Simulation summary

trigonal NaAlVCl6 [P-31c, no. 163]
functional: r2SCAN+U
Al quadrupolar coupling magnitude: 0.161 MHz
Al NQR frequency ν_NQR (highest line): 0.048 MHz
main component Vzz of the EFG tensor at V: 0.45 ×10²¹ V/m²
asymmetry parameter η of the V EFG tensor: 0.01
V quadrupolar coupling magnitude: 0.566 MHz
V NQR frequency ν_NQR (highest line): 0.121 MHz